According to r2SCAN, CuCo4GaS8 in F-43m has a shortest Co–S bond length of 2.23 Å, a shortest Cu–S bond length of 2.29 Å and a shortest Ga–S bond length of 2.29 Å.
At the r2SCAN+rVV10 level, monoclinic Li$_{2}$Cs$_{2}$P$_{2}$Se$_{6}$ in C2/m shows a shortest P–Se bond length of 2.19 Å, a shortest Li–Se bond length of 2.58 Å and a shortest Cs–Se bond length of 3.69 Å.
At the r2SCAN level, monoclinic Fe$_{2}$Dy$_{2}$Si$_{2}$C in C2/m shows a one-dimensional rms displacement of Dy atoms at 0 K of 0.031 Å, a one-dimensional rms displacement of Fe atoms at 0 K of 0.038 Å, a one-dimensional rms displacement of Si atoms at 0 K of 0.048 Å and a one-dimensional rms displacement of C atoms at 0 K of 0.055 Å.
According to r2SCAN+rVV10, tetragonal Pb$_{2}$CsCl$_{5}$ has an energy above hull (E$_{hull}$) of 0.0 meV per atom, an E$_{coh}$ per atom of 3.40 eV atom⁻¹, a D$_{calc}$ of 5.08 g/cm³ and a formation energy E$_{f}$ calculated with spin–orbit coupling (SOC) of -1.633 eV atom⁻¹.
According to a dielectric-dependent hybrid with spin–orbit coupling, the junction between β-Ga$_{2}$O$_{3}$ and β-Ga$_{0.75}$Al$_{1.25}$O$_{3}$ on β-Al$_{0.25}$Ga$_{1.75}$O$_{3}$(010) has a conduction band step from β-Ga2O3 to β-Ga0.75Al1.25O3 of 1.297 eV, a calculated bandgap of β-Ga$_{2}$O$_{3}$ of 5.107 eV and a calculated bandgap of β-Ga0.75Al1.25O3 of 6.448 eV.
At the PBEsol level, cubic Co$_{2}$TaMg in Fm$\bar{3}$m (using the MgTaRu$_{2}$ cell parameters) shows a Debye temperature Θ$_{D}$ from the average sound velocity of 355.6 K.
According to r2SCAN, trigonal MgGeTeO$_{6}$ in P312 has a D$_{calc}$ of 5.94 g/cm³, an E$_{hull}$ (compound itself excluded from the hull) of 171 meV per atom and an E$_{coh}$ per atom of 4.39 eV atom⁻¹.
According to r2SCAN, orthorhombic Au$_{2}$RhBa$_{6}$ in Pnnm has a density of states at the Fermi level with spin-orbit coupling of 0.59 per eV per atom.
At the LDA level, β-MoSi2 in P6222 (+1.6% biaxial strain in the (10-10) plane) shows a strain energy of 10.49 meV per atom and an average in-plane stress (σ$_{xx}$ + σ$_{yy}$)/2 (tensile > 0) of 7.921 GPa.
At the r2SCAN level, tetragonal perovskite strontium stannate shows a density-of-states mass of conduction electrons of 0.30 m_e, an effective density of states in the conduction band at 300 K of 4.2e+18 cm⁻³, a splitting between the lowest and second-lowest conduction bands of 3.49 eV, a hole effective mass of 2.1 m_e, a hole density-of-states effective mass of 8.8 m_e and a hole effective density of states (Nv) at 300 K of 6.5e+20 cm⁻³.
According to r2SCAN+U, rhombohedral Fe$_{2}$MgPbO$_{6}$ in R3 has a m$_{e}$* in the ab plane of 0.36 m_e and an electron effective mass along c of 0.67 m_e.
At the r2SCAN level, orthorhombic IrRhTi$_{6}$ in Cmmm shows a spectral width of the indefinite-permittivity range of 0.00 eV and a mean imaginary dielectric constant ε₂ due to interband transitions at wavelengths of 800 to 2500 nm of 50.